DFT results

- CdAlBr4 [P-1]: r2SCAN+rVV10 theoretical band gap 3.04 eV
- Rh2Ir [I4/mmm, no. 139]: r²SCAN unscreened plasma energy of free electrons 9.33 eV, least unscreened plasma energy over polarisations 8.68 eV, lowest plasmon 22.46 eV, plasmonic quality −ε1/ε2 at 633 nm 0.91, sunlight absorbed by an opaque piece 17 %, daylight through a 10 nm film 9 %
- RbTlTeSe4 [Cm]: r²SCAN (remark: without LO-TO splitting) highest zone-center phonon 258 cm-1
- Cs3NaMo2S8 [P-3m1, no. 164]: r2SCAN+rVV10 energy above hull 26 meV/atom, cohesive energy 3.98 eV/atom, density 3.33 g/cm³
- AlOCl (aluminum oxychloride) [Pca21, no. 29], 600 K: r2SCAN+rVV10 lattice thermal conductivity 2.9 W/(m K), isotopically pure lattice thermal conductivity 2.9 W/(m K), lattice thermal conductivity in 100 nm grains 2.8 W/(m K), lattice thermal diffusivity 1.4 mm²/s, isochoric heat capacity 2.06 MJ/(m³ K), heat capacity weighted anharmonic linewidth percent of frequency 5.8
- Ga4As3N [P-43m], holes: r2SCAN + spin-orbit coupling (remark: The undoped crystal's own electrons and holes change the coefficient by 10 μV/K or more up to 10²¹ per cm³ at 300 K, up to 10²¹ at 600 K and up to 10²¹ at 900 K, and the second set's often at heavier doping and lower temperature too. Those values hang on the overlap, and on giving electrons and holes the same relaxation time. r2SCAN can close a real gap. HSE06 gives these bands no gap) Seebeck coefficient at 600 K (doping 1e+18 per cm³) 24 μV/K, Seebeck coefficient at 600 K (doping 1e+19 per cm³) 26 μV/K, Seebeck coefficient at 600 K (doping 1e+20 per cm³) 47 μV/K, Seebeck coefficient at 600 K (doping 1e+21 per cm³) 103 μV/K
- LiCaSi2 [Pnma, no. 62]: r²SCAN reflectance (450 nm) 37 %, reflectance (550 nm) 37 %, reflectance (633 nm) 32 %, reflectance (650 nm) 32 %
- Nb2ZnC [P63/mmc, no. 194], +2% biaxial strain parallel to (10-10), zero out-of-plane strain: r²SCAN mean distance to the nearest neighbour 2.366 Å, shortest distance from C to its first shell of neighbours 2.184 Å, longest distance from C to its first shell of neighbours 2.197 Å
- CdHg5S4Te2 [P3m1]: GGA-PBEsol lowest optical phonon at the zone centre (negative if imaginary) 14.48 cm⁻¹
- SrZn2SiAs [I4mm, no. 107]: GGA-PBEsol lowest optical phonon at the zone centre (negative if imaginary) 46.21 cm⁻¹
- SrPtWO6 [P312, no. 149]: PET-OMAD-S (machine-learned potential) elastic constant C44 38.19 GPa, Poisson's ratio (Hill average) 0.338, longitudinal speed of sound in a polycrystal 4.533 km/s, transverse speed of sound in a polycrystal 2.244 km/s, elastic Debye temperature 311.1 K
- C14H14Cl2N2OZn [P-1], at 3 GPa: r2SCAN+D3(BJ) longest distance from O to its first shell of neighbours 1.433 Å, change in volume -14.62 %
- ZnScTe [R-3m, no. 166]: r2SCAN+rVV10 reflectance (450 nm) 35 %, reflectance (550 nm) 33 %, reflectance (633 nm) 35 %, reflectance (650 nm) 35 %
- HfZrAg6 [Pmm2, no. 25]: r²SCAN permittivity at 633 nm (ε1) -0.13, permittivity at 633 nm (ε2) 18
- EuCm3(PO4)4 [Cm, no. 8]: r²SCAN energy above hull 9 meV/atom, cohesive energy 6.12 eV/atom, density 6.85 g/cm³, net moment 13 μB per formula unit
- amorphous Ge42Sb23Se35: r2SCAN with HSE06's shift (remark: a learned potential made the glass) refractive index at 1550 nm 4.416
- Sr2InNbO6 [Fm-3m, no. 225]: r2SCAN+D3(BJ)-ATM lowest optical phonon at the zone centre (negative if imaginary) -170.9 cm⁻¹, mean electronic relative permittivity 4.237, long-wavelength refractive index (mean over directions) 2.058, birefringence (extraordinary less ordinary index) 0.000
- Ba5Cd2As4O2 [C2/m]: r2SCAN+rVV10 distance to the next valence band 0.54 eV
- K2PrI5 [Pnma]: r2SCAN+rVV10 electron mass (along a) 1.5 m_e, electron mass (along b) 2.6 m_e, electron mass (along c) 4.0 m_e
- La5Sn3Cl [P63/mcm, no. 193]: r²SCAN wavelength (dip in reflectance) 630 nm, reflectance (dip in reflectance) 43 %
- BaF2(111) on CaGeN2(110): r2SCAN+rVV10 work of separation 0.885 J/m², shortest distance across 1.97 Å, interface dipole -0.468 eV
- Ni4Si3 [Pnma, no. 62], spin polarisation off: r²SCAN volume 11.4 Å³/atom
- HfGe/ZnTe(110) Schottky contact: r²SCAN interface energy 1.09 J/m²
- Tl3Mn2Br3Cl4 [Immm]: HSE sizes of the largest moments within atomic spheres (Mn) 4.40 μB